First-principles data

| Compound | Symmetry | Functional | Result |
|---|---|---|---|
| Fe4Ir2GaSi | #115 | hybrid DFT (HSE06) | volume of the unit cell (Z = 1) 104.6 Å³ |
| CsNaV2Si4O12 | #12 | r2SCAN+U | volume of the unit cell 514.4 Å³; number of atoms in the cell 40 |
| CdB2O4 | #173 | hybrid DFT (HSE06) | unit cell volume (56 atoms) 488.9 Å³; volume per atom 8.730 Å³ |
| MgZn7O8 | #8 | PBE+D3(BJ) | cell volume 385.6 Å³; number of formula units Z 2; volume per atom 12.05 Å³ |
| TiTaWCu | #216 | DFT (LDA) | volume of the unit cell 238.0 Å³; number of atoms in the cell 16; volume per atom 14.87 Å³ |
| Ag5AuCu2 | #139 | MACE-MPA-0 (machine-learned potential) | conventional cell volume 265.4 Å³; number of formula units Z 2; volume per atom 16.59 Å³ |
| InAl4N2P3 | #160 | DFT (PBEsol) | volume of the conventional unit cell (hexagonal axes) 515.1 Å³; number of atoms in the cell 30; volume per atom 17.17 Å³ |
| Y3ScO6 | #148 | MACE-MPA-0 (machine-learned potential) | cell volume (hexagonal axes) 869.7 Å³; number of atoms in the cell 60 |